{"formula": "Nb5Ge", "sg": "Cmmm", "xc": "r²SCAN", "superconducting energy gap [meV]": 0.33, "superconducting gap spread [%]": 43, "London magnetic penetration depth [nm]": 66, "coherence length [nm]": 150, "renormalized Sommerfeld coefficient γ0(1 + λep) [mJ/(K² mol of formula units)]": 15, "DOS at EF summed over both spin channels [per eV per atom]": 0.68}
{"formula": "beta-LiSn", "sg": "I41/amd", "xc": "PBEsol+SOC", "superconducting energy gap [meV]": 0.034, "London magnetic penetration depth [nm]": 50, "coherence length [nm]": 3700, "renormalized Sommerfeld coefficient γ0(1 + λep) [mJ/(K² mol of formula units)]": 1.5, "DOS at EF summed over both spin channels [per eV per atom]": 0.23, "Drude plasma energy [eV]": 4.7}
{"formula": "Sr2PdAu3Al4", "sg": "P-4m2", "xc": "r²SCAN", "superconducting energy gap [meV]": 0.083, "London magnetic penetration depth [nm]": 50, "coherence length [nm]": 1100, "renormalized Sommerfeld coefficient γ0(1 + λep) [mJ/(K² mol of formula units)]": 15, "DOS at EF summed over both spin channels [per eV per atom]": 0.43, "Drude plasma energy [eV]": 4.8}